Task: estimate the r²SCAN result for GaKTe2 in I4/mcm.
Answer: conventional cell volume (Z = 4) 522.1 Å³ and volume per atom 32.63 Å³